Computed values

| crystal | space group | functional | lattice vibrational entropy at 50 K [J/(mol K)] | lattice vibrational entropy at 100 K [J/(mol K)] | lattice vibrational entropy at 200 K [J/(mol K)] | lattice vibrational entropy at 298 K [J/(mol K)] | lattice vibrational entropy at 600 K [J/(mol K)] | lattice vibrational entropy at 1000 K [J/(mol K)] |
|---|---|---|---|---|---|---|---|---|
| ordered Ge0.75Si0.25O2 | P3_221 | DFT-r2SCAN | 4.2 | 14.1 | 34.5 | 52.5 | 93.3 | 128.4 |
| AlZnON | Pca2_1 | DFT-r2SCAN | 2.8 | 13.2 | 38.8 | 63.2 | 119.6 | 167.6 |
| CuC2N3 | Cmcm | r2SCAN+rVV10 | 19.8 | 47.4 | 93.0 | 129.0 | 206.4 | 271.2 |
| CrMnO4 | Cmcm | r2SCAN+U | 7.2 | 28.8 | 76.8 | 117.0 | 204.0 | 275.4 |
| MnAs2F12 | P-1 | r2SCAN+U+rVV10 | 40 | 106 | 232 | 338 | 564 | 746 |
| cubic perovskite EuLiH3 | - | DFT-r2SCAN | 9.5 | 24.0 | 49.0 | 72.5 | 132.5 | 188.5 |
| CeNa6O5 | I4mm | DFT-r2SCAN | 18 | 79 | 205 | 304 | 498 | 647 |
| EuLa2S4 | I-42d | DFT-r2SCAN | 25.9 | 82.6 | 175.7 | 239.4 | 357.7 | 445.9 |